According to r2SCAN, Ti₆Ir₅Ga in No. 12 has a plasma energy of 1.71 eV, a Fermi velocity vF (rms) of 2.58 ×10⁵ m/s, a product of resistivity and mean free path of 49.4 ×10⁻¹⁶ Ω m², a lowest free-carrier plasma energy of 1.16 eV, an ωp,max of 2.23 eV and a ρλ along the most favorable axis of 32.1 ×10⁻¹⁶ Ω m². At the r2SCAN level, Cr12P7 in P-6 shows a plasma energy of 1.40 eV, a Fermi velocity vF (rms) of 1.45 ×10⁵ m/s, a product of resistivity and mean free path of 40.3 ×10⁻¹⁶ Ω m², a lowest free-carrier plasma energy of 1.22 eV, an ωp,max of 1.69 eV and a ρλ along the most favorable axis of 30.1 ×10⁻¹⁶ Ω m². According to r2SCAN, Ni₁₃Zn₃ in No. 38 has a plasma energy of 4.86 eV, a Fermi velocity vF (rms) of 3.04 ×10⁵ m/s, a product of resistivity and mean free path of 10.0 ×10⁻¹⁶ Ω m², a lowest free-carrier plasma energy of 4.60 eV, an ωp,max of 5.20 eV and a ρλ along the most favorable axis of 9.28 ×10⁻¹⁶ Ω m². According to r2SCAN, La8Co3Pt2 in C2/m has a plasma energy of 1.87 eV, a Fermi velocity vF (rms) of 2.45 ×10⁵ m/s, a product of resistivity and mean free path of 37.4 ×10⁻¹⁶ Ω m², a lowest free-carrier plasma energy of 1.58 eV, an ωp,max of 2.17 eV and a ρλ along the most favorable axis of 29.0 ×10⁻¹⁶ Ω m². According to r2SCAN, Pd2Se3 in R-3c has a plasma energy of 3.51 eV, a Fermi velocity vF (rms) of 4.56 ×10⁵ m/s, a product of resistivity and mean free path of 19.1 ×10⁻¹⁶ Ω m², a lowest free-carrier plasma energy of 3.47 eV, an ωp,max of 3.52 eV and a ρλ along the most favorable axis of 18.5 ×10⁻¹⁶ Ω m². At the r2SCAN level, W₂Ni₃Si Laves phase shows a plasma energy of 2.97 eV, a Fermi velocity vF (rms) of 2.46 ×10⁵ m/s, a product of resistivity and mean free path of 14.7 ×10⁻¹⁶ Ω m², a lowest free-carrier plasma energy of 2.88 eV, an ωp,max of 3.15 eV and a ρλ along the most favorable axis of 13.0 ×10⁻¹⁶ Ω m². According to r2SCAN, ScMgAl in No. 194 has a plasma energy of 3.90 eV, a Fermi velocity vF (rms) of 4.02 ×10⁵ m/s, a product of resistivity and mean free path of 14.8 ×10⁻¹⁶ Ω m², a lowest free-carrier plasma energy of 3.68 eV, an ωp,max of 4.32 eV and a ρλ along the most favorable axis of 11.9 ×10⁻¹⁶ Ω m². At the r2SCAN level, PrCuSn in No. 194 shows a plasma energy of 2.66 eV, a Fermi velocity vF (rms) of 5.30 ×10⁵ m/s, a product of resistivity and mean free path of 40.7 ×10⁻¹⁶ Ω m², a lowest free-carrier plasma energy of 1.76 eV, an ωp,max of 3.01 eV and a ρλ along the most favorable axis of 33.3 ×10⁻¹⁶ Ω m².